Computed values

r2SCAN+rVV10 gives Fd-3m Si(110) on I-42d ZnGeAs2(110) (remark: not checked against measurements) a valence band offset Ev(Si) − Ev(ZnGeAs2) of -0.30 eV and a conduction band offset Ec(Si) − Ec(ZnGeAs2) of -0.15 eV.
r2SCAN+rVV10 with HSE06 band edges predicts that a Mg2NF(001) (I41/amd)/Pb2ZrTiO6(110) (I4mm) [perovskite (100)] stack has a valence band offset Ev(Mg2NF) − Ev(Pb2ZrTiO6) of 0.20 eV.
r2SCAN+rVV10 with HSE06 band edges predicts that a CaF2(110) (Fm-3m)/La2Zr2O7(110) (Fd-3m) stack has a valence band offset Ev(CaF2) − Ev(La2Zr2O7) of -2.39 eV and a conduction band offset Ec(CaF2) − Ec(La2Zr2O7) of 1.56 eV.
r2SCAN+rVV10 with HSE06 band edges predicts that I4/m Ga2Te5(121) on F-43m CuI(100) has a valence band offset Ev(Ga2Te5) − Ev(CuI) of -0.769 eV and a conduction band offset Ec(Ga2Te5) − Ec(CuI) of -1.83 eV.
r2SCAN+rVV10 with HSE06 band edges predicts that a RbI(100) (Fm-3m)/MoS2(0001) (P63/mmc) stack has a valence band offset Ev(RbI) − Ev(MoS2) of -0.299 eV and a conduction band offset Ec(RbI) − Ec(MoS2) of 2.86 eV.
r2SCAN+rVV10 with HSE06 band edges predicts that Fm-3m Rb2Se(111) on C2/c Nb2O5(100) has a valence band offset Ev(Rb2Se) − Ev(Nb2O5) of 3.70 eV and a conduction band offset Ec(Rb2Se) − Ec(Nb2O5) of 2.22 eV.
r2SCAN+rVV10 with HSE06 band edges gives a PrOI(001) (P4/nmm)/BaMg2Bi2(0001) (P-3m1) stack (remark: 4f levels left out) a valence band offset Ev(PrOI) − Ev(BaMg2Bi2) of -3.67 eV and a conduction band offset Ec(PrOI) − Ec(BaMg2Bi2) of 0.08 eV.
r2SCAN+rVV10 with HSE06 band edges predicts that a Dy2O3(110) (Ia-3)/Sr2SnS4(100) (Ama2) stack (remark: 4f levels left out) has a valence band offset Ev(Dy2O3) − Ev(Sr2SnS4) of -0.17 eV and a conduction band offset Ec(Dy2O3) − Ec(Sr2SnS4) of 1.74 eV.
r2SCAN+rVV10 with HSE06 band edges predicts that an YN(100) (Fm-3m)/Ga2O3(10-11) (R-3c) stack has a valence band offset Ev(YN) − Ev(Ga2O3) of 3.32 eV and a conduction band offset Ec(YN) − Ec(Ga2O3) of -0.25 eV.
r2SCAN+rVV10 with HSE06 band edges predicts that a CaF2(111) (Fm-3m)/ZrSiO4(100) (I41/amd) stack has a valence band offset Ev(CaF2) − Ev(ZrSiO4) of -1.35 eV and a conduction band offset Ec(CaF2) − Ec(ZrSiO4) of 1.65 eV.
r2SCAN+rVV10 with HSE06 band edges predicts that a BiInO3(100) (Pna21)/Ge(110) (Fd-3m) stack has a valence band offset Ev(BiInO3) − Ev(Ge) of -2.45 eV.
r2SCAN+rVV10 with HSE06 band edges gives a MoS2(0001) (P63/mmc)/LaSeF(0001) (P63/mmc) stack a valence band offset Ev(MoS2) − Ev(LaSeF) of -0.99 eV and a conduction band offset Ec(MoS2) − Ec(LaSeF) of -1.99 eV.